{"formula": "Ca3Ni4Si4N3", "sg": "I4/mmm", "case": "(001) surface", "xc": "learned potential, on a structure that it relaxed and DFT didn't", "adsorption energy of H by a learned potential, on a structure that it relaxed and DFT didn't [eV]": 0.04}